Task: estimate the r2SCAN result for In4Si (P21/m).
Answer: unit-cell volume (40 atoms) 1036 Å³

Q: What does PBEsol give for Hf6FeTeS (P-6)?
A: The unit cell volume (9 atoms) is 166.0 Å³.